Calculated properties

Formula & Symmetry & Theory & Result \\
\hline
TlFeMo2O8 & P-3m1 & r2SCAN+U & cell volume 207.2 Å³; number of formula units Z 1; volume per atom 17.27 Å³ \\
Ba$_{3}$Ti$_{4}$O$_{9}$ & R$\bar{3}$m & HSE06 & volume of the conventional unit cell (hexagonal axes, Z = 3) 642.2 Å³; volume per atom 13.38 Å³ \\
Sr$_{2}$Y$_{2}$O$_{5}$ & Cmce & HSE06 & volume of the unit cell 506.9 Å³; number of atoms in the cell 36 \\
BaSrSc2S6 & Cm & MACE-MPA-0+D3(BJ) (machine-learned potential) & unit cell volume 491.0 Å³; number of formula units Z 2 \\
ScZrNi & Fmmm & PBE & cell volume V 446.2 Å³; number of atoms in the cell 24; volume per atom 18.59 Å³ \\
Li$_{2}$Be(CO$_{3}$)$_{2}$ & R3 & r2SCAN & conventional cell volume (hexagonal axes, Z = 3) 320.4 Å³ \\
Fe2P-type Pt$_{2}$Ge & - & r2SCAN & unit cell volume 139.4 Å³; number of atoms in the cell 9 \\
Ga$_{3}$SbPAs & P3m1 & PET-OMAD-S+D3(BJ) (machine-learned potential) & conventional cell volume 137.1 Å³; number of atoms in the cell 6 \\
Be$_{2}$Ge$_{2}$P$_{3}$Sb & C2 & r2SCAN & volume of the unit cell 307.6 Å³; number of atoms in the cell 16 \\
K6OTe2 & Fm-3m & LAK & cell volume (36 atoms) 1224 Å³; volume per atom 34.00 Å³ \\
Co4Pd4Pt5 & I4/m & PBEsol & unit cell volume (Z = 2) 354.7 Å³ \\
ScGeAsO$_{6}$ & P312 & r2SCAN & volume of the conventional unit cell (Z = 1) 92.43 Å³ \\
Gd3KNa2S6 & C2/m & r2SCAN & cell volume V (24 atoms) 587.7 Å³ \\
Fe2Pd6Cu & Fmmm & EAM (force field) & unit cell volume 497.5 Å³; number of atoms in the cell 36; volume per atom 13.82 Å³ \\
WRuNi2 & I-4m2 & HSE06 & cell volume (8 atoms) 99.42 Å³ \\
RbCN$_{5}$O$_{2}$ & Cc & r2SCAN & volume of the conventional unit cell 539.7 Å³; number of atoms in the cell 36 \\
Pb$_{4}$S$_{3}$Se & Cmmm & PBE & cell volume 443.5 Å³; number of formula units Z 2; volume per atom 27.72 Å³ \\
Sr$_{2}$PdCuAs$_{2}$ & P$\bar{6}$m2 & SCAN & unit cell volume 137.3 Å³; number of formula units Z 1 \\
K$_{2}$AlBZrO$_{6}$ & R3m & PBE & unit cell volume (hexagonal axes) 481.6 Å³; number of atoms in the cell 33 \\
SrLaAg2Ge2 & P-3m1 & PBEsol & unit cell volume (6 atoms) 142.9 Å³; volume per atom 23.82 Å³ \\
rhombohedral BaTiO$_{3}$ & R3m & PBEsol & conventional cell volume (hexagonal axes, 15 atoms) 190.3 Å³ \\
MgPtCuGa & F$\bar{4}$3m & r2SCAN & volume of the conventional unit cell 231.6 Å³; number of formula units Z 4 \\
NiPt & R$\bar{3}$m & PET-OMat-S (machine-learned potential) & cell volume (hexagonal axes) 80.77 Å³; number of formula units Z 3; volume per atom 13.46 Å³ \\
AuPaN$_{2}$ & R$\bar{3}$m & r2SCAN & cell volume V (hexagonal axes, 12 atoms) 204.8 Å³; volume per atom 17.07 Å³ \\